With r2SCAN meta-GGA, we obtain for Fe8Pt6CoPd (space group P-1) (at 10 GPa) a density of states within about 0.4 eV of the Fermi level of 0.507 states/eV per atom, a spin polarisation near the Fermi level of -52.98 % and a largest spin moment on one atom of 3.282 μB.